Computed values

crystal	symmetry	case	theory	remark	result
Cu2In2Se3S	C2	In vacancy	r²SCAN with HSE06 band edges	further charges may be stable	trap level Et − Ev (-1/0) 0.14 eV; trap depth Ec − Et (-1/0) 0.74 eV; trap level Et − Ev (-3/-1) 0.69 eV; trap depth Ec − Et (-3/-1) 0.19 eV
Ba1 N2 Zr1	P4/nmm	point defect La_Ba	HSE06	-	trap level Et − Ev (0/+1) 2.07 eV; trap depth Ec − Et (0/+1) 0.00 eV
strontium zirconium trioxide (SrZrO3)	Pnma	point defect V_Zr	r²SCAN with HSE06 band edges	-	trap level Et − Ev (+3/+4) 1.26 eV; trap depth Ec − Et (+3/+4) 4.05 eV; trap level Et − Ev (-4/0) 1.67 eV; trap depth Ec − Et (-4/0) 3.64 eV
α-quartz-type boron arsenate	-	point defect V_O, 6c site (0.13, 0.72, 0.29)	DD-RSH-CAM	-	trap level Et − Ev (0/+2) 3.96 eV; trap depth Ec − Et (0/+2) 5.02 eV
Al1 Cu1 S1 Te1	Cc	point defect V_S	HSE06	-	trap level Et − Ev (0/+2) 0.21 eV; trap depth Ec − Et (0/+2) 2.27 eV; trap level Et − Ev (-1/0) 1.32 eV; trap depth Ec − Et (-1/0) 1.17 eV; trap level Et − Ev (-2/-1) 1.88 eV; trap depth Ec − Et (-2/-1) 0.60 eV
CdZnSe2	R3m	Li on Cd's site	HSE06	-	trap level Et − Ev (-1/0) 0.09 eV; trap depth Ec − Et (-1/0) 1.64 eV
Na8GeAs4	Fd-3m	Ge on Na's site, site 48f at 0.4 0.12 0.12	HSE06	-	trap level Et − Ev (0/+1) 0.68 eV; trap depth Ec − Et (0/+1) 0.02 eV
Cu1 N2 P1	I-42d	point defect Mg_Cu	r²SCAN with HSE06 band edges	-	trap level Et − Ev (0/+1) 3.23 eV; trap depth Ec − Et (0/+1) 0.05 eV
Ge1 K4 Se4	P-43n	point defect Sb_Ge, 6c site (0.25, 0.5, 0)	DD-RSH-CAM	-	trap level Et − Ev (0/+1) 2.80 eV; trap depth Ec − Et (0/+1) 1.63 eV; trap level Et − Ev (-1/0) 3.46 eV; trap depth Ec − Et (-1/0) 0.97 eV
caesium hexafluorohafnate (Cs2HfF6)	P-3m1	point defect S_F	r²SCAN with HSE06 band edges	further charges may be stable	trap level Et − Ev (+1/+3) 2.58 eV; trap depth Ec − Et (+1/+3) 7.00 eV; trap level Et − Ev (0/+1) 3.74 eV; trap depth Ec − Et (0/+1) 5.83 eV; trap level Et − Ev (-1/0) 5.33 eV; trap depth Ec − Et (-1/0) 4.25 eV
Ag1 Ga1 Se4 Si1	I-4	point defect Eu_Ag	r²SCAN+rVV10 with HSE06 band edges	-	trap level Et − Ev (-1/+1) 1.97 eV; trap depth Ec − Et (-1/+1) 0.67 eV
ordered Mg0.75Hg0.25S	Pmn2_1	point defect V_Mg, Wyckoff position 4b at (0.25, 0.67, 0.0)	HSE06	further charges may be stable	trap level Et − Ev (0/+2) 1.26 eV; trap depth Ec − Et (0/+2) 1.96 eV